Calculated properties

MgLaNi₂P₂ (P3̄m1, trigonal) was studied in DFT (PBEsol), where its elastic constant C33 equals 139.7 GPa, its elastic constant C44 equals 70.54 GPa, its ν_H equals 0.284, its polycrystalline longitudinal sound velocity equals 5.849 km s⁻¹, its isotropic aggregate V_S equals 3.215 km s⁻¹ and its Debye temperature (elastic) equals 427.1 K.
Within hybrid DFT (HSE06), TlMnTiTe3 (P21/m) is found to have a theoretical smallest direct gap of 1.13 eV and a theoretical band gap with SOC of 1.00 eV.
Y₂Au₆Ga (P3̄m1, trigonal) was studied in DFT (r2SCAN), where its electric field gradient V_zz at Y equals -3.02 ×10²¹ V/m², its yttrium electric field gradient (EFG) asymmetry parameter equals 0.00, its electric field gradient V_zz at Ga equals 0.98 ×10²¹ V/m², its gallium electric field gradient (EFG) asymmetry parameter equals 0.00, its size of the Ga NMR quadrupolar coupling C_Q equals 4.07 MHz and its highest NQR transition frequency for Ga equals 2.04 MHz.
K₂UO₂Br₄ (C2/m, monoclinic) was studied in r2SCAN+rVV10, where its per-atom electron population of the occupied O(2p) states equals 4.3, its centre of gravity of the occupied O 2p states with respect to the top of the valence band equals -2.93 eV, its per-atom electron population of the occupied Br(4p) states equals 5.4 and its centre of gravity of the occupied Br 4p states with respect to the top of the valence band equals -1.07 eV.
Within DFT (r2SCAN), Ba₅Si₃F (I4/mcm, tetragonal) is found to have a Ba 5d partial density of states at the Fermi level per eV per Ba atom of 0.37, a Si 3p partial density of states at the Fermi level per eV per Si atom of 1.09 and a F 2p partial density of states at the Fermi level per eV per F atom of 0.016.
Within DFT (r2SCAN), Ti₆Fe₇Al₁₆ (Fm3̄m, cubic) is found to have a per-atom electron population of the occupied Ti(3d) states of 2.9, an E_F-referenced center of mass of the occupied Ti 3d partial DOS of -1.40 eV, a per-atom electron population of the occupied Fe(3d) states of 7.0, an E_F-referenced center of mass of the occupied Fe 3d partial DOS of -2.06 eV, a per-atom electron population of the occupied Al(3p) states of 2.4 and an E_F-referenced center of mass of the occupied Al 3p partial DOS of -3.58 eV.
Sr₂HoOsO₆ (C2/m, monoclinic) was studied in DFT (r2SCAN), where its Os–O nearest-neighbor distance equals 1.96 Å, its Ho–O nearest-neighbor distance equals 2.20 Å and its Sr–O nearest-neighbor distance equals 2.53 Å.
ZnBeTe₂ (I4̄2d, tetragonal) was studied in hybrid DFT (HSE06), where its theoretical smallest direct gap equals 2.85 eV, its ρ_calc equals 5.38 g/cc and its energy relative to competing phases equals 11 meV per atom.